compound; space group; case; functional; remark; result; expt.
Se3 Zr1; P2_1/m; -; GW (G0W0 from r2SCAN); -; calculated band-gap energy 1.30 eV; optical gap = 1.2 eV (Se3 Zr1 type, optical absorption)
Au1 Cu1 Y2; Amm2; -; r²SCAN; -; "plasma frequency ωp 3.74 eV; root-mean-square Fermi velocity 4.09 ×10⁵ m/s; ρλ 15.3 ×10⁻¹⁶ Ω m²; min. plasma freq. 3.23 eV; ωp,max 4.18 eV; electrical resistivity times electron mean free path (ρ·λ) for transport along the best axis 12.5 ×10⁻¹⁶ Ω m²"; -
WIr2Ni; P4/mmm; -; HSE; -; frequency of the lowest Γ-point optical mode (negative values denote imaginary frequencies) -69.20 cm⁻¹; -
B2 Co3 V2; Cmmm; -; r²SCAN; -; magnetic moment at the V site -0.07 μB; -
InSb(110) [F-43m]/CaTiO3(001) [Pnma] interface; -; -; r2SCAN+rVV10; -; "interfacial work of separation 0.379 J/m²; smallest cross-interface atomic separation 2.21 Å; potential step due to the interface dipole 0.531 eV"; -
Au2 Nb2 Rh1; Immm; -; SevenNet-l3i5 (machine-learned potential); -; "Voigt–Reuss–Hill shear modulus 23.80 GPa; polycrystalline Young's modulus (Hill) 68.62 GPa; νH 0.441; vL (polycrystal) 4.161 km/s; isotropic aggregate VS 1.348 km/s; elastic Debye temperature θD 176.6 K"; -
Ge1 Li2 Pb1 S4; I-42m; -; r²SCAN; -; "calculated aV (lowest direct gap) -1.10 eV; B 45.2 GPa"; -
Ra4NiRe2O12; R-3m; -; r2SCAN+U shifted to the HSE06 gap; -; "RI (long-wavelength limit) 2.28; electronic dielectric constant 5.20; n(589 nm) 2.39; optical birefringence (λ → ∞) 0.037; birefringence (λ = 589 nm) 0.036; Abbe number 14"; -
Ga7P2Bi2Sb3; R3m; at 2 GPa; optPBE-vdW; -; calculated band-gap energy 0.00 eV; -
β-Ga2O3/β-AlxIn1−xGaO3 (x = 0.5) heterostructure, (010) orientation, at the in-plane lattice constant of β-Al0.5In0.5GaO3; -; -; a dielectric-dependent hybrid+SOC; this method failed a lab check: barrier for holes; hole barrier from β-Ga2O3 into β-Al0.5In0.5GaO3 -0.131 eV; -
F5 Sb1 V1; C2/c; -; r2SCAN+U; "has imaginary modes; without LO-TO splitting"; maximum zone-center phonon frequency (no LO-TO splitting) 541 cm⁻¹; -
Ga8 Ge15 Sr4; I-42m; (110) surface plane; r2SCAN+rVV10; may be polar; surface energy γ 1.01 J/m²; -
CsRb2UO4; C2/m; -; r2SCAN+U; -; "Rb quadrupolar coupling magnitude 25.9 MHz; highest nuclear quadrupole resonance frequency of rubidium 13.9 MHz"; -
Ba1 O17 V10; C2/c; -; r2SCAN+U, at 300 K with vibrations; -; finite-temperature volume V at room temperature (r²SCAN+U, vibrations included) 10.93 Å3/atom; -
Ag5 Al3; P1; -; r²SCAN; -; "bandwidth of hyperbolic dispersion 0.00 eV; average interband ε₂ between 800 and 2500 nm 40"; -
Y4N2Te3; P21/c; (001) surface, ending in Te over 2 Te, from the bulk band edges; r2SCAN+rVV10; -; E_vac − E_CBM 3.49 eV; -